DFT-r2SCAN predicts that Ba₂Ga₇Sn (P-4m2) has a SC gap of 0.026 meV, a λL of 46 nm, a coherence length in the superconducting state of 5800 nm, a renormalized Sommerfeld coefficient γ0(1 + λep) of 7.7 mJ/(K² mol of formula units), a density of states at the Fermi level for both spins of 0.24 per eV per atom and an ωp of 5.1 eV.
DFT-r2SCAN gives Heusler MgPd₂Sb a SC gap of 0.41 meV, a relative spread of SC gap values of 73 %, a λL of 45 nm, a coherence length in the superconducting state of 240 nm, a renormalized Sommerfeld coefficient γ0(1 + λep) of 5.1 mJ/(K² mol of formula units) and a density of states at the Fermi level for both spins of 0.30 per eV per atom.
DFT-r2SCAN predicts that Ta₈W (I4/mmm) has a SC gap of 0.89 meV, a relative spread of SC gap values of 32 %, a λL of 39 nm, a coherence length in the superconducting state of 71 nm, a renormalized Sommerfeld coefficient γ0(1 + λep) of 41 mJ/(K² mol of formula units) and a density of states at the Fermi level for both spins of 1.07 per eV per atom.
DFT-r2SCAN predicts that Zr₂Ga₃ (Fdd2) has a SC gap of 0.021 meV, a λL of 69 nm, a coherence length in the superconducting state of 3100 nm, a renormalized Sommerfeld coefficient γ0(1 + λep) of 7.1 mJ/(K² mol of formula units), a density of states at the Fermi level for both spins of 0.44 per eV per atom and an ωp of 3.3 eV.
PBEsol+SOC predicts that HfTaN (P4/nmm) has a SC gap of 0.22 meV, a relative spread of SC gap values of 140 %, a λL of 49 nm, a coherence length in the superconducting state of 330 nm, a renormalized Sommerfeld coefficient γ0(1 + λep) of 5.1 mJ/(K² mol of formula units) and a density of states at the Fermi level for both spins of 0.47 per eV per atom.